crystal  space group  case  functional  remark  result
tetragonal Mn2Au(001) on rhombohedral perovskite PrAlO3(01-12)  -  -  r2SCAN+rVV10  -  shortest interatomic distance across the interface 1.88 angstrom
InAuTi2  P4/mmm  -  r2SCAN  -  In 5p electron count per atom (filled states) 2.7; centroid of the occupied In 5p PDOS (E_F = 0) -3.04 eV
C8H9N3O2Se2  P-1  -  HSE06+D3(BJ)  -  ΔH_f -0.01 eV per atom
ScAgCa2Te4  P2/m  p-type transport  r2SCAN with spin–orbit coupling  The undoped crystal's own electrons and holes change the coefficient by 10 μV/K or more up to 10¹⁹ per cm³ at 600 K and up to 10²⁰ at 900 K, and the second set's often at heavier doping and lower temperature too. Those values, of which some even have their sign reversed, hang on the gap, and on giving electrons and holes the same relaxation time. r2SCAN usually makes a gap too narrow. HSE06 gives these bands a gap of 0.77 eV  Seebeck coefficient S at T = 300 K and doping concentration 1e+18 cm⁻³ 422 μV/K; Seebeck coefficient S at T = 300 K and doping concentration 1e+19 cm⁻³ 233 μV/K; Seebeck coefficient S at T = 300 K and doping concentration 1e+20 cm⁻³ 83 μV/K; Seebeck coefficient S at T = 300 K and doping concentration 1e+21 cm⁻³ 40 μV/K